Calculated properties

## Ni2IrO5 (C2/c, monoclinic)
r²SCAN+U results
unit cell volume (Z = 4): 313.3 Å³

## LiGdPtSn (F-43m, cubic)
r2SCAN results
unit cell volume (16 atoms): 306.6 Å³

## BaSnS3 (P4mm, tetragonal)
r2SCAN results
unit cell volume: 139.4 Å³
number of atoms in the cell: 5

## ordered Ta0.5Nb0.5Re (C2/m, monoclinic)
PET-OMat-S (machine-learned potential) results
unit cell volume: 131.7 Å³
number of atoms in the cell: 8

## TaAuAg (P4/nmm, tetragonal)
PET-OMat-S (machine-learned potential) results
unit cell volume (Z = 2): 107.0 Å³

## Ag2CuIn (P4/mmm, tetragonal)
PBEsol results
unit cell volume: 65.74 Å³
number of formula units Z: 1

## Rb2NaMoCl6 (Fm-3m, cubic)
HSE06 results
unit cell volume: 1118 Å³
number of formula units Z: 4

## ordered Ba0.5Ca0.5Te2 (P4/nbm, tetragonal)
r2SCAN results
unit cell volume: 424.5 Å³
number of atoms in the cell: 12
volume per atom: 35.37 Å³

## Bi3Ni3O11 (Pn-3, cubic)
r2SCAN results
unit cell volume: 726.9 Å³
number of formula units Z: 4

## Y8Co (P-62m, hexagonal)
r2SCAN results
unit cell volume: 271.3 Å³
number of formula units Z: 1

## TiMoSiC3 (P3m1)
r2SCAN results
unit cell volume (Z = 2): 145.4 Å³
volume per atom: 12.12 Å³

## CoPS (Pbca, orthorhombic)
r2SCAN results
unit cell volume (24 atoms): 319.7 Å³

## MoH2 (Fm-3m)
r2SCAN results
unit cell volume (Z = 4): 84.88 Å³

## RbNiMoO4F (C2/c)
r2SCAN results
unit cell volume (32 atoms): 485.1 Å³

## CuNi2O4 (Cmmm, orthorhombic)
r2SCAN results
unit cell volume (14 atoms): 134.1 Å³

## Sr3CaS4 (Cmmm, orthorhombic)
r2SCAN results
unit cell volume: 423.5 Å³
number of formula units Z: 2

## RuAl (P42/mmc, tetragonal)
PET-OMAD-S (machine-learned potential) results
unit cell volume: 110.9 Å³
number of formula units Z: 4

## Mn3Ga2O8 (C2/m, monoclinic)
r2SCAN results
unit cell volume (Z = 2): 294.1 Å³
volume per atom: 11.31 Å³

## SrCaFeSnO6 (F-43m, cubic)
BEEF-vdW results
unit cell volume (40 atoms): 507.4 Å³

## Ba3YInSb4 (Pnma)
r2SCAN results
unit cell volume: 1358 Å³
number of formula units Z: 4

## KH (Fm-3m)
PBE+D3(BJ) results
unit cell volume (8 atoms): 172.8 Å³

## AgCu2PSe4 (I-4)
r2SCAN results
unit cell volume: 350.6 Å³
number of formula units Z: 2

## InAuPdSn (P3m1, trigonal)
PBEsol results
unit cell volume (4 atoms): 83.21 Å³

## Cd3Be3SSe5 (P3m1, trigonal)
PBE results
unit cell volume (12 atoms): 271.1 Å³
volume per atom: 22.59 Å³